DFT results

| formula | symmetry | case | method | remark | result |
|---|---|---|---|---|---|
| polar orthorhombic hafnia | Pca21, orthorhombic | zirconium atom occupying a hafnium lattice site neighboring a scandium atom occupying a hafnium lattice site | HSE06 hybrid DFT | the host may rearrange around Sc_Hf(+1) | complex binding energy for (Sc_Hf–Zr_Hf)¹⁺ from Sc_Hf¹⁺ + Zr_Hf⁰ (positive means attraction) -0.04 eV |
| alpha-aluminum oxide | R-3c, rhombohedral | magnesium atom occupying an aluminum lattice site neighboring a lanthanum atom occupying an aluminum lattice site | PBE0 | - | complex binding energy for (La_Al–Mg_Al)²⁺ from La_Al²⁺ + Mg_Al⁰ (positive means attraction) 0.63 eV; complex binding energy for (La_Al–Mg_Al)⁰ from La_Al¹⁺ + Mg_Al¹⁻ (positive means attraction) 0.78 eV; complex binding energy for (La_Al–Mg_Al)¹⁻ from La_Al⁰ + Mg_Al¹⁻ (positive means attraction) 0.07 eV |
| Si2N2O (disilicon dinitride oxide) | Cmc21, orthorhombic | carbon atom occupying a nitrogen lattice site neighboring a boron atom occupying a silicon lattice site | HSE06 hybrid DFT | B_Si–C_N can rearrange into a lower defect | complex binding energy for (B_Si–C_N)⁰ from B_Si⁰ + C_N⁰ (positive means attraction) 0.70 eV; complex binding energy for (B_Si–C_N)¹⁻ from B_Si¹⁻ + C_N⁰ (positive means attraction) 0.32 eV; complex binding energy for (B_Si–C_N)²⁻ from B_Si¹⁻ + C_N¹⁻ (positive means attraction) -1.10 eV |
| 4H-silicon carbide | - | phosphorus atom occupying a silicon lattice site neighboring a magnesium atom occupying a silicon lattice site | HSE06 hybrid DFT | - | complex binding energy for (Mg_Si–P_Si)¹⁺ from Mg_Si⁰ + P_Si¹⁺ (positive means attraction) 0.26 eV; complex binding energy for (Mg_Si–P_Si)⁰ from Mg_Si¹⁻ + P_Si¹⁺ (positive means attraction) 0.64 eV; complex binding energy for (Mg_Si–P_Si)¹⁻ from Mg_Si²⁻ + P_Si¹⁺ (positive means attraction) 1.00 eV |
| C (carbon) | Fd-3m, cubic | sulfur on a lattice site neighboring oxygen on a lattice site | HSE06 hybrid DFT | - | complex binding energy for (O_C–S_C)²⁺ from O_C⁰ + S_C²⁺ (positive means attraction) 2.81 eV; complex binding energy for (O_C–S_C)¹⁺ from O_C⁰ + S_C¹⁺ (positive means attraction) 3.99 eV |
| cubic scandia | Ia-3, cubic | zirconium atom occupying a scandium lattice site neighboring a zirconium atom occupying a scandium lattice site | PBE0 | - | complex binding energy for (Zr_Sc–Zr_Sc)²⁺ from Zr_Sc¹⁺ + Zr_Sc¹⁺ (positive means attraction) -0.27 eV; complex binding energy for (Zr_Sc–Zr_Sc)⁰ from Zr_Sc¹⁻ + Zr_Sc¹⁺ (positive means attraction) 0.69 eV; complex binding energy for (Zr_Sc–Zr_Sc)¹⁻ from Zr_Sc¹⁻ + Zr_Sc⁰ (positive means attraction) 0.41 eV; complex binding energy for (Zr_Sc–Zr_Sc)²⁻ from Zr_Sc¹⁻ + Zr_Sc¹⁻ (positive means attraction) -0.01 eV |
| monoclinic ZrO2 | P21/c | Al on Zr's site next to N on O's site | HSE06 hybrid DFT | Al_Zr–N_O(+6) has rearranged away from the named sites; Al_Zr–N_O(+6) may not be converged; the host may rearrange around Al_Zr(+1) | complex binding energy for Fermi level at the host's own trapped hole's level (positive means attraction) 3.39 eV |
| diamond cubic silicon | - | platinum on a lattice site neighboring indium on a lattice site | r2SCAN meta-GGA | - | complex binding energy for (In_Si–Pt_Si)⁰ from In_Si¹⁻ + Pt_Si¹⁺ (positive means attraction) 0.88 eV; complex binding energy for (In_Si–Pt_Si)¹⁻ from In_Si¹⁻ + Pt_Si⁰ (positive means attraction) 0.57 eV |
| rhombohedral perovskite LAO | - | aluminum-site vacancy neighboring a magnesium atom occupying an aluminum lattice site | HSE06 hybrid DFT | the host may rearrange around Mg_Al–v_Al(0); a level of Mg_Al–v_Al may be missing | complex binding energy for neutral defects (positive means attraction) 1.56 eV |
| hexagonal lanthana | P-3m1, trigonal | oxygen-site vacancy neighboring a hafnium atom occupying a lanthanum lattice site | PBE0 | - | complex binding energy for (Hf_La–V_O)³⁺ from Hf_La¹⁺ + V_O²⁺ (positive means attraction) 0.62 eV; complex binding energy for (Hf_La–V_O)²⁺ from Hf_La¹⁺ + V_O¹⁺ (positive means attraction) 0.23 eV; complex binding energy for (Hf_La–V_O)¹⁺ from Hf_La¹⁺ + V_O⁰ (positive means attraction) 0.18 eV |
| HfZrO4 (HZO) | Pc, monoclinic | yttrium atom occupying a zirconium lattice site neighboring a tantalum atom occupying a hafnium lattice site, alloy in an ordered configuration | r2SCAN meta-GGA | some electrons of Ta_Hf–Y_Zr(-4) may be the host's own; some electrons of Ta_Hf(-3) may be the host's own | complex binding energy for (Ta_Hf–Y_Zr)⁴⁻ from Ta_Hf³⁻ + Y_Zr¹⁻ (positive means attraction) -0.27 eV |
| CuAu-I ordered GaInAs2 | P-4m2, tetragonal | tellurium atom occupying an arsenic lattice site neighboring a carbon atom occupying an arsenic lattice site, alloy in an ordered configuration | r2SCAN meta-GGA | - | complex binding energy for (C_As–Te_As)⁰ from C_As¹⁻ + Te_As¹⁺ (positive means attraction) 0.37 eV |
| zincite (zinc oxide) | - | oxygen-site vacancy neighboring a copper atom occupying a zinc lattice site | r2SCAN meta-GGA | - | complex binding energy for (Cu_Zn–V_O)²⁺ from Cu_Zn⁰ + V_O²⁺ (positive means attraction) 0.68 eV; complex binding energy for (Cu_Zn–V_O)¹⁺ from Cu_Zn⁰ + V_O¹⁺ (positive means attraction) 1.02 eV |
| beta-silicon nitride | P63/m, hexagonal | oxygen atom occupying a nitrogen lattice site neighboring a carbon atom occupying a silicon lattice site | PBE0 | the host may rearrange around O_N(-1) | complex binding energy for (C_Si–O_N)¹⁻ from C_Si⁰ + O_N¹⁻ (positive means attraction) 2.57 eV; complex binding energy for (C_Si–O_N)²⁻ from C_Si¹⁻ + O_N¹⁻ (positive means attraction) 2.25 eV |
| alpha-quartz silica | P3221, trigonal | fluorine at an interstitial site neighboring a fluorine atom occupying an oxygen lattice site | HSE06 hybrid DFT | F_i(+1) can rearrange into a lower defect; F_i can rearrange into a lower defect | complex binding energy for EF at the VBM (positive means attraction) 0.24 eV |
| β-gallium(III) oxide | C2/m, monoclinic | hydrogen at an interstitial site neighboring a lithium atom occupying a gallium lattice site | PBE0 | - | complex binding energy for (Li_Ga–H_i)¹⁺ from Li_Ga⁰ + H_i¹⁺ (positive means attraction) 0.84 eV; complex binding energy for (Li_Ga–H_i)⁰ from Li_Ga¹⁻ + H_i¹⁺ (positive means attraction) 1.14 eV; complex binding energy for (Li_Ga–H_i)¹⁻ from Li_Ga²⁻ + H_i¹⁺ (positive means attraction) 1.42 eV |